Calculated properties

DFT (PBE) gives NaLiSbNbS$_{6}$ (R3) a unit cell volume (hexagonal axes, Z = 3) of 763.8 Å³.

DFT (PBEsol) gives trihafnium tetranitride (C2/m) a volume of the conventional unit cell (Z = 2) of 179.9 Å³.

r2SCAN+rVV10 predicts that orthorhombic Cs₃AuTe₂ (#72) has a unit-cell volume of 1241 Å³ and a number of atoms in the cell of 24.

r2SCAN+D4 gives Ge$_{2}$ClF$_{7}$ (Cm) a unit cell volume (Z = 2) of 348.2 Å³ and a volume per atom of 17.41 Å³.